Computed values

r2SCAN gives GeP₄Br₄ in F4̄3m, cubic a volume of 39.2 Å³ per atom.

r2SCAN predicts that TcH₂ in Fm3̄m, cubic has a volume of 6.7 Å³ per atom.